First-principles data

[r2SCAN+rVV10] ordered W0.5Mo0.5S2 (Cmm2, #35): energy above the convex hull = 3 meV atom⁻¹, atomisation energy per atom = 5.40 eV atom⁻¹, volumetric mass density = 6.14 g cm⁻³, ΔH_f (incl. SOC) = -0.938 eV atom⁻¹